{"formula": "AlBN2", "sg": "Pmc21", "case": "under an applied pressure of 6 GPa", "xc": "PBEsol", "theoretical minimum direct energy gap [eV]": 4.652}
{"formula": "KCoSe2", "sg": "R3m", "xc": "mBEEF", "theoretical minimum direct energy gap [eV]": 1.510}
{"formula": "K2ScInI4Br2", "sg": "P-1", "xc": "r2SCAN", "theoretical minimum direct energy gap [eV]": 2.195}
{"formula": "cubic potassium hexachlorostannate", "case": "-1.5% axial strain in the [110] direction", "xc": "PBEsol", "theoretical minimum direct energy gap [eV]": 2.286}
{"formula": "Pb7Se3Te4", "sg": "R3m", "xc": "TASK", "theoretical minimum direct energy gap [eV]": 1.448}
{"formula": "MgCdZnS3", "sg": "Imm2", "xc": "HSE06", "theoretical minimum direct energy gap [eV]": 3.087}
{"formula": "Ga2Al3As5", "sg": "R3m", "case": "using the Ga2Al3P5 cell parameters", "xc": "r2SCAN0", "theoretical minimum direct energy gap [eV]": 3.550}
{"formula": "Cs2KAt3", "sg": "P-3m1", "case": "using the Rb2KAt3 cell parameters", "xc": "r2SCAN", "theoretical minimum direct energy gap [eV]": 3.752}
{"formula": "α-lithium boron nitride", "case": "under an applied pressure of 10 GPa", "xc": "r2SCAN", "theoretical minimum direct energy gap [eV]": 4.630}
{"formula": "Mg2SeTe", "sg": "R-3m", "case": "(10-10) facet, d_slab = 10.4 Å", "xc": "LDA", "theoretical minimum direct energy gap [eV]": 0.292}
{"formula": "Mg3PbSe4", "sg": "Pmmm", "xc": "HSE06", "theoretical minimum direct energy gap [eV]": 1.971, "harmonic mean of the directional hole effective masses [m0]": 0.269}
{"formula": "MgHgS2", "sg": "C2/m", "xc": "evGW@r2SCAN", "theoretical minimum direct energy gap [eV]": 4.047}